First-principles data

r2SCAN run on tetragonal AlGaPt₂La [I4̄m2] finished: reflection dip wavelength λ_dip = 480 nm, reflectance R(λ_dip) = 36 %
r2SCAN run on orthorhombic ZnCaSrSi₃ [Fmmm] finished: reflection dip wavelength λ_dip = 620 nm, reflectance R(λ_dip) = 28 %
r2SCAN run on SiB6 [R-3m] finished: reflection dip wavelength λ_dip = 400 nm, reflectance R(λ_dip) = 15 %
r2SCAN run on orthorhombic Au₅PdY₆ [Cmmm] finished: reflection dip wavelength λ_dip = 460 nm, reflectance R(λ_dip) = 27 %
r2SCAN run on cubic ZnIrScY [F4̄3m] finished: reflection dip wavelength λ_dip = 540 nm, reflectance R(λ_dip) = 32 %
r2SCAN run on cubic Ir₇Tb₄Ge₆ [Im3̄m] finished: reflection dip wavelength λ_dip = 410 nm, reflectance R(λ_dip) = 47 %
r2SCAN run on tetragonal Ga₅PdMg [P4/mmm] finished: reflection dip wavelength λ_dip = 520 nm, reflectance R(λ_dip) = 70 %
r2SCAN run on tetragonal ordered Hf₀.₅Zr₂.₅Ru₂ [P4/mmm] finished: reflection dip wavelength λ_dip = 390 nm, reflectance R(λ_dip) = 48 %
r2SCAN run on hexagonal In₃AuPt₂Sc₃ [P6̄2m] finished: reflection dip wavelength λ_dip = 450 nm, reflectance R(λ_dip) = 46 %
r2SCAN run on orthorhombic InThH [Cmcm] finished: reflection dip wavelength λ_dip = 580 nm, reflectance R(λ_dip) = 52 %
r2SCAN run on monoclinic Ag₃Pt₂La₂ [C2/m] finished: reflection dip wavelength λ_dip = 460 nm, reflectance R(λ_dip) = 41 %
r2SCAN run on monoclinic La₆C₂NCl₃ [C2/m] finished: reflection dip wavelength λ_dip = 520 nm, reflectance R(λ_dip) = 16 %
r2SCAN run on Mn2NiAl [I-4m2] finished: reflection dip wavelength λ_dip = 530 nm, reflectance R(λ_dip) = 49 %
r2SCAN run on Ca2Au3Zn5 [P-4m2] finished: reflection dip wavelength λ_dip = 660 nm, reflectance R(λ_dip) = 71 %
r2SCAN run on tetragonal AgCu₅BaP₂ [P4/mmm] finished: reflection dip wavelength λ_dip = 440 nm, reflectance R(λ_dip) = 35 %
r2SCAN run on tetragonal In₂Au₂La [P4/nmm] finished: reflection dip wavelength λ_dip = 480 nm, reflectance R(λ_dip) = 42 %
r²SCAN+rVV10 run on tetragonal IrY₅Te₄ [I4/mmm] finished: reflection dip wavelength λ_dip = 680 nm, reflectance R(λ_dip) = 20 %
r2SCAN run on rhombohedral InCu₂RuSc₄ [R3̄m] finished: reflection dip wavelength λ_dip = 700 nm, reflectance R(λ_dip) = 41 %
r2SCAN run on rhombohedral Zn₁₇NbSc [R3m] finished: reflection dip wavelength λ_dip = 540 nm, reflectance R(λ_dip) = 55 %
r2SCAN run on monoclinic Tb₅S₇ [C2/m] finished: reflection dip wavelength λ_dip = 630 nm, reflectance R(λ_dip) = 14 %
r2SCAN run on Ti3Rh4Au [P4/mmm] finished: reflection dip wavelength λ_dip = 530 nm, reflectance R(λ_dip) = 56 %
r2SCAN run on Fe3Co4 [R-3m] finished: reflection dip wavelength λ_dip = 620 nm, reflectance R(λ_dip) = 49 %
r2SCAN run on Ca2Ni2Ge3 [Cmcm] finished: reflection dip wavelength λ_dip = 480 nm, reflectance R(λ_dip) = 39 %
r2SCAN run on tetragonal AgVSb [P4/nmm] finished: reflection dip wavelength λ_dip = 600 nm, reflectance R(λ_dip) = 46 %
r²SCAN+rVV10 run on BaPd2Bi2 [P21/m] finished: reflection dip wavelength λ_dip = 500 nm, reflectance R(λ_dip) = 30 %
r2SCAN run on rhombohedral Ag₃Ba₄ [R3̄m] finished: reflection dip wavelength λ_dip = 600 nm, reflectance R(λ_dip) = 17 %
r2SCAN run on trigonal Ta₃TiGe₂C₂ [P3m1] finished: reflection dip wavelength λ_dip = 410 nm, reflectance R(λ_dip) = 44 %
r2SCAN run on tetragonal VYSi [P4/nmm] finished: reflection dip wavelength λ_dip = 400 nm, reflectance R(λ_dip) = 38 %
r2SCAN run on tetragonal Pd₃Zr₂Mg [P4/mmm] finished: reflection dip wavelength λ_dip = 420 nm, reflectance R(λ_dip) = 30 %
r2SCAN run on hexagonal CdSrSi [P6₃/mmc] finished: reflection dip wavelength λ_dip = 400 nm, reflectance R(λ_dip) = 36 %
r²SCAN+rVV10 run on monoclinic Bi₂Rh₂Ba [P2₁/m] finished: reflection dip wavelength λ_dip = 390 nm, reflectance R(λ_dip) = 30 %
r2SCAN run on hexagonal CdPdGd [P6̄2m] finished: reflection dip wavelength λ_dip = 420 nm, reflectance R(λ_dip) = 41 %